| compound | symmetry | case | functional | remark | result |
|---|---|---|---|---|---|
| Li35CoO36 | R-3m | - | HSE06 | - | unit-cell parameter a 9.365 angstrom; lattice constant c 22.89 angstrom |
| Cu1 Ga4 La2 Ni3 | P-4m2 | - | r²SCAN | - | lightness in the CIE L*a*b* color space 78; CIE a* 5; CIE 1976 b* coordinate 6; CIELAB chroma C* 7 |
| Al3 La1 O12 Sr3 Ta1 | Cmmm | - | r²SCAN | - | μ0M 0.046 T; spin polarization at EF -72 % |
| Ag1 Cl8 Li2 Ru1 | P2/m | - | r²SCAN | - | formation energy relative to the convex hull 29 meV/atom; cohesive energy 3.00 eV per atom; ρ 3.19 g/cm3 |
| As3 Ga2 In2 P1 | F-43m | - | PET-MAD-S 1.6 (machine-learned potential) | - | cell volume per atom 25 Å³ per atom |
| Ba1 La1 S6 Sb2 | P21/c | - | HSE06 | - | calculated direct band gap 2.29 eV; bandgap calculated with spin–orbit coupling (SOC) 1.72 eV; calculated direct gap Eg,dir with spin-orbit coupling included 2.26 eV |
| Cu1 Ga1 Rh1 Ti1 | F-43m | - | r²SCAN | - | unscreened Drude plasma energy 3.85 eV; lowest-energy plasmon 14.93 eV; solar absorptivity of the opaque material 48 %; visible light transmission (VLT) through a 10 nm film 24 %; mean imaginary part of the interband dielectric function from 800 to 2500 nm 17 |
| NH4B6PO10(OH)4·H2O | P-1 | - | r2SCAN+rVV10 | - | n(N 2p) per atom summed over filled states 4.2; occupied N 2p band center relative to the valence band maximum -5.89 eV; n(H 1s) per atom summed over filled states 0.4; occupied H 1s band center relative to the valence band maximum -6.05 eV; n(B 2p) per atom summed over filled states 1.1; occupied B 2p band center relative to the valence band maximum -5.07 eV |
| Ge3 Mn10 Si3 | P-62m | - | r²SCAN | metallic, and in good metals electrons carry most of the heat | Pugh's ratio B/G 1.70; speed of sound (longitudinal) 5.90 km/s; shear wave velocity 3.39 km/s; Debye sound velocity vD 3.76 km/s; ΘD 473 K; minimum lattice thermal conductivity 1.3 W m-1 K-1 |
| TlGa3Al3Sb7 | R3m | - | HSE06 | - | calculated direct gap Eg,dir 0.232 eV |
| Fe3 Ir2 Rh3 | Pmmm | - | r²SCAN | - | calculated bandgap 0.0 eV |
| Ag2 Sn1 Te3 | Cmc21 | - | r2SCAN + SOC | The undoped crystal's own electrons and holes change the coefficient by 10 μV/K or more up to 10¹⁸ per cm³ at 300 K, up to 10¹⁹ at 600 K and up to 10²⁰ at 900 K, and the second set's often at heavier doping and lower temperature too. Those values, of which some even have their sign reversed, hang on the gap, and on giving electrons and holes the same relaxation time. r2SCAN usually makes a gap too narrow. HSE06 gives these bands a gap of 0.38 eV | σc/τ (undoped, 300 K) 0.22 ×10¹⁸ per Ω m s; σc/τ (undoped, 600 K) 1.0 ×10¹⁸ per Ω m s; σc/τ (undoped, 900 K) 2.5 ×10¹⁸ per Ω m s |
| Ag1 Pt3 Si4 Y2 | P-4m2 | - | r²SCAN | - | plasma energy 5.17 eV; root mean square (RMS) electron velocity on the Fermi surface 7.32 ×10⁵ m/s; bulk resistivity × electron mean free path 13.7 ×10⁻¹⁶ Ω m²; smallest intraband plasma frequency 4.02 eV; maximum plasma frequency 5.65 eV; product of resistivity and electron mean free path along the most favourable axis 11.6 ×10⁻¹⁶ Ω m² |
| Mg8 Rh4 Sr1 | I4/mmm | - | r²SCAN | - | electronic DOS at the Fermi energy 0.45 per eV per atom |
| delafossite AgRhO2 | R-3m | Rh-on-Ag antisite defect | r2SCAN with HSE06 band edges | further charges may be stable | acceptor ionization energy (0/−) 1.42 eV; (0/−) thermodynamic transition level below the conduction band edge 0.69 eV |
| Ni3 Sn4 | C2/m | - | Eliashberg theory (on r2SCAN's linear response, with PBEsol's spin-orbit correction) | - | electronic heat capacity coefficient calculated with r2SCAN, after any correction for spin-orbit interaction 7.90 mJ/(mol K²); anisotropic Migdal–Eliashberg critical temperature Tc (r²SCAN, SOC-corrected where applicable) 0.0 K; λ 0.27; r2SCAN-based isotropic Migdal–Eliashberg critical temperature corrected for spin-orbit interaction where applicable 0.0 K; r2SCAN λ⟨ω²⟩ with spin-orbit correction where applied 72 meV²; logarithmic average phonon frequency ω_log 14.3 meV |